With HSE06, we obtain for a (11$\bar{2}$0) slab of Ba1 Cu2 Ni1 in R3m, #160 (10.4 Å slab) a DOS near E$_F$ (about ±0.2 eV) of 0.391 states/eV per atom.
With LDA, we obtain for Ge1 Si1 Ti1 Zr1 in Pmmm, #47 a DOS near E$_F$ (about ±0.2 eV) of 0.554 states/eV per atom and an average Fermi velocity of 3.588 10⁵ m/s.
With HSEsol+SOC, we obtain for Cs1 Zn2 in Imma, #74 a DOS near E$_F$ (about ±0.2 eV) of 0.497 states/eV per atom.
With r2SCAN, we obtain for Ge1 Sn1 in Cm, #8 (at the lattice parameters of AlGe) a DOS near E$_F$ (about ±0.2 eV) of 0.416 states/eV per atom and an average Fermi velocity of 11.48 10⁵ m/s.
With LDA, we obtain for Ca8Pt in Fm-3m (remark: doubtful) a DOS near E$_F$ (about ±0.2 eV) of 1.016 states/eV per atom.
Calculations on Br6 Cu1 Se2 in P$\bar{1}$, #2 (P = 1 GPa) with r2SCAN+D3(BJ) yield a DOS near E$_F$ (about ±0.2 eV) of 0.408 states/eV per atom.
With PBEsol, we obtain for AgCu3Ga2 in P3m1 (on the lattice of AgCu3Al2) a DOS near E$_F$ (about ±0.2 eV) of 0.292 states/eV per atom, an unscreened plasma energy averaged over polarisation directions of 8.158 eV, an intraband plasma energy for polarisation parallel to the basal plane of 8.304 eV, a Drude ħω_p (c-axis component) of 7.859 eV, a ⟨ρλ⟩ (orientational average) of 8.071 10⁻¹⁶ Ω m² and an in-plane ρλ product of 7.456 10⁻¹⁶ Ω m².
With HSE06, we obtain for a (110) slab of Mo1 Zr5 in P4/mmm, #123 (4.7 Å slab) a DOS near E$_F$ (about ±0.2 eV) of 1.044 states/eV per atom.